Simulation summary

DFT (r2SCAN) predicts that monoclinic La3Pd4Zn2 (C2/m) has a field gradient Vzz (Zn) of 5.21 ×10²¹ V/m², a field gradient's asymmetry (Zn) of 0.59, a quadrupole coupling size (Zn) of 15.4 MHz and a highest NQR line (Zn) of 4.35 MHz.
r2SCAN+U+rVV10 gives monoclinic CrTiBr6 (C2/c) a field gradient Vzz (Cr) of 0.55 ×10²¹ V/m², a field gradient's asymmetry (Cr) of 0.01, a quadrupole coupling size (Cr) of 2.00 MHz, a highest NQR line (Cr) of 0.999 MHz, a field gradient Vzz (Ti) of 8.33 ×10²¹ V/m² and a field gradient's asymmetry (Ti) of 0.18.